{"formula": "IrSBr", "sg": "C2/m", "xc": "r2SCAN+rVV10", "net spin moment [Bohr magnetons per atom]": 0.00}
{"formula": "Li2BiSbO6", "sg": "C2", "xc": "r2SCAN", "net spin moment [Bohr magnetons per atom]": 0.00}
{"formula": "monoclinic CHN₂Se₂", "sg": "P2₁/m, monoclinic", "xc": "r2SCAN+D4", "net spin moment [Bohr magnetons per atom]": 0.00}
{"formula": "rutile chromium dioxide", "xc": "WC", "net spin moment [Bohr magnetons per atom]": 0.67, "lab value": "saturation moment per atom = 0.667 μB (0 K)"}
{"formula": "ScNi2Si", "sg": "P63/mmc", "xc": "r2SCAN", "net spin moment [Bohr magnetons per atom]": 0.00}
{"formula": "trigonal Nb₃C₁₄Te₆", "sg": "P3, trigonal", "xc": "r2SCAN+rVV10", "remark": "the magnetic order is undecided", "net spin moment [Bohr magnetons per atom]": 0.05}
{"formula": "hexagonal Nb₂CN", "sg": "P6₃/mmc, hexagonal", "xc": "r2SCAN", "net spin moment [Bohr magnetons per atom]": 0.00}
{"formula": "tetragonal Sm₂Sb₃Te", "sg": "P4mm, tetragonal", "xc": "r2SCAN", "remark": "4f moments left out", "net spin moment [Bohr magnetons per atom]": 0.00}
{"formula": "hexagonal Cs₂KBi", "sg": "P6₃/mmc, hexagonal", "xc": "r2SCAN", "net spin moment [Bohr magnetons per atom]": 0.00}
{"formula": "cubic Y₂ZnTl", "sg": "Fm3̄m, cubic", "xc": "r2SCAN", "remark": "the magnetic order is undecided", "net spin moment [Bohr magnetons per atom]": 0.08}
{"formula": "tetragonal Hg₂TeI₂", "sg": "P4₁2₁2, tetragonal", "xc": "r2SCAN+rVV10", "net spin moment [Bohr magnetons per atom]": 0.00}
{"formula": "La2O2(CN2)", "sg": "Cmce", "xc": "r2SCAN", "net spin moment [Bohr magnetons per atom]": 0.00}